{"formula": "tetragonal CsSnICl2", "sg": "#123", "xc": "PET-MAD-S 1.6 (machine-learned potential)", "unit cell volume [Å³]": 194.3, "number of atoms in the cell": 5, "volume per atom [Å³]": 38.85}
{"formula": "Na2CuSiO4", "sg": "Pc", "xc": "r²SCAN", "unit-cell volume (Z = 2) [Å³]": 196.0}
{"formula": "monoclinic ScAgTeSe", "sg": "#10", "xc": "PET-MAD-S 1.6 (machine-learned potential)", "unit cell volume [Å³]": 195.8, "number of atoms in the cell": 8}
{"formula": "tetragonal CuPO3", "sg": "#119", "xc": "GGA-PBE", "volume of the unit cell (40 atoms) [Å³]": 972.8}
{"formula": "orthorhombic Ca3CdF8", "sg": "#65", "xc": "PET-MAD-S 1.6 (machine-learned potential)", "cell volume V (24 atoms) [Å³]": 320.8, "volume per atom [Å³]": 13.37}
{"formula": "MgZn2SeTe2", "sg": "Imm2", "xc": "PET-OMAD-S (machine-learned potential)", "volume of the conventional unit cell [Å³]": 330.6, "number of formula units Z": 2}
{"formula": "ZrTi2Ni9", "sg": "R-3m", "xc": "r²SCAN", "unit cell volume (hexagonal axes) [Å³]": 427.3, "number of atoms in the cell": 36, "volume per atom [Å³]": 11.87}
{"formula": "tetragonal Zr2AlBiTe2", "sg": "#115", "xc": "GGA-PBEsol", "unit cell volume [Å³]": 138.9, "number of formula units Z": 1}
{"formula": "rhombohedral Cd2Mn5Te7", "sg": "#160", "xc": "r²SCAN", "remark": "not the ground state", "volume of the conventional unit cell (hexagonal axes, 42 atoms) [Å³]": 1392}
{"formula": "Ga2Te3", "sg": "Cc", "xc": "vdW-DF3-opt2", "volume of the unit cell [Å³]": 630.0, "number of formula units Z": 4}
{"formula": "L10 AuCu", "sg": "#123", "xc": "r²SCAN", "volume of the conventional unit cell (Z = 1) [Å³]": 29.03}
{"formula": "tetragonal Zn4GeSTe4", "sg": "#107", "xc": "SevenNet-0 (machine-learned potential)", "remark": "doubtful: it relaxed to a cell whose proportions differ from the given one's by over 8%", "volume of the unit cell [Å³]": 499.1, "number of formula units Z": 2}
{"formula": "orthorhombic AuAl", "sg": "#62", "xc": "HSE", "cell volume V (8 atoms) [Å³]": 137.3, "volume per atom [Å³]": 17.16}
{"formula": "orthorhombic Dy2YTaO7", "sg": "#63", "xc": "HSE", "unit cell volume [Å³]": 577.3, "number of formula units Z": 4, "volume per atom [Å³]": 13.12}
{"formula": "cubic Co4Al3Fe", "sg": "#229", "xc": "EAM (force field)", "unit cell volume (Z = 2) [Å³]": 200.3, "volume per atom [Å³]": 12.52}
{"formula": "Pb5S4Se", "sg": "I4/mmm", "xc": "r2SCAN+rVV10", "unit cell volume [Å³]": 535.6, "number of formula units Z": 2, "volume per atom [Å³]": 26.78}
{"formula": "AlB2-type BaGa2", "sg": "#191", "xc": "PET-MAD-S 1.6 (machine-learned potential)", "unit cell volume (3 atoms) [Å³]": 86.05}
{"formula": "cuprite-type silver(I) oxide", "xc": "PET-OMAD-S (machine-learned potential)", "volume of the unit cell [Å³]": 104.5, "number of atoms in the cell": 6}
{"formula": "trigonal CeMg5As4", "sg": "#164", "xc": "r²SCAN", "conventional cell volume [Å³]": 448.6, "number of atoms in the cell": 20}
{"formula": "tetragonal SrBaSb", "sg": "#139", "xc": "r²SCAN", "cell volume [Å³]": 477.1, "number of atoms in the cell": 12}
{"formula": "orthorhombic Mg3Zn3Ga8", "sg": "#71", "xc": "r²SCAN", "unit cell volume [Å³]": 489.4, "number of formula units Z": 2}
{"formula": "M'-LuTaO4", "sg": "P2/c", "xc": "r²SCAN", "cell volume V (Z = 2) [Å³]": 143.3}
{"formula": "tetragonal vanadyl molybdate", "sg": "#107", "xc": "GGA-PBEsol", "unit cell volume [Å³]": 228.0, "number of formula units Z": 2}
{"formula": "hexagonal Cr3Ge", "sg": "#194", "xc": "GGA-PBEsol", "unit cell volume [Å³]": 94.70, "number of atoms in the cell": 8}